Computed values

## LiVMo2S6 (space group P63/mcm, no. 193)
DFT-r2SCAN results
volume of the conventional unit cell (20 atoms): 354.0 Å³

## Sr3NBi (space group Pm-3m)
DFT (LDA) results
volume of the conventional unit cell (Z = 1): 133.2 Å³
volume per atom: 26.63 Å³

## InSnBi (space group Cm)
DFT-HSE06 results
volume of the conventional unit cell: 170.7 Å³
number of atoms in the cell: 6

## BaSb (space group Fm-3m)
SCAN+rVV10 results
volume of the conventional unit cell: 348.4 Å³
number of atoms in the cell: 8
volume per atom: 43.54 Å³

## MgZrNi4 (space group F-43m, no. 216)
SevenNet-l3i5 (machine-learned potential) results
volume of the conventional unit cell (Z = 4): 324.4 Å³

## LiScRhSb (space group F-43m, no. 216)
r²SCAN50 results
volume of the conventional unit cell: 254.1 Å³
number of atoms in the cell: 16

## Pd6SnGeSi (space group P-6, no. 174)
DFT-PBE results
volume of the conventional unit cell (9 atoms): 143.1 Å³

## SrInSiH (space group P3m1, no. 156)
DFT-r2SCAN results
volume of the conventional unit cell: 85.85 Å³
number of formula units Z: 1

## MnCo (space group Pm-3m, no. 221)
PET-OMat-S (machine-learned potential) results
volume of the conventional unit cell: 23.16 Å³
number of formula units Z: 1

## CaTi2S4 (space group Fd-3m, no. 227)
PET-OMat-S (machine-learned potential) results
volume of the conventional unit cell: 1233 Å³
number of formula units Z: 8

## cubic niobium mononitride
DFT (LDA) results
volume of the conventional unit cell (Z = 4): 81.73 Å³

## ordered HgGa0.5Al0.5 (space group C2/m, no. 12)
rMS-RPBEl results
volume of the conventional unit cell (8 atoms): 164.3 Å³

## LiIrGa2 (space group Fm-3m)
BLYP results
volume of the conventional unit cell: 241.2 Å³
number of atoms in the cell: 16
volume per atom: 15.08 Å³

## Li5Ni (space group P-62m, no. 189)
MACE-MPA-0 (machine-learned potential) results
volume of the conventional unit cell (Z = 1): 94.64 Å³

## LuScV2O8 (space group I-4m2)
DFT (LDA) results
volume of the conventional unit cell (Z = 2): 284.0 Å³

## LaLuTa2O8 (space group C2, no. 5)
DFT-HSE06 results
volume of the conventional unit cell (24 atoms): 307.5 Å³